First-principles data

Formula; Space group; Method; Result
Cs4BiSbCl12; I41/amd; r²SCAN+rVV10; "mean Bader basin volume V_Bader of Cs 36.5 Å³; mean Bader basin volume V_Bader of Bi 19.5 Å³; mean Bader basin volume V_Bader of Sb 12.3 Å³; mean Bader basin volume V_Bader of Cl 31.7 Å³"
tetragonal cesium azide; I4/mcm; r2SCAN; "mean Bader basin volume V_Bader of Cs 37.1 Å³; mean Bader basin volume V_Bader of N 16.6 Å³"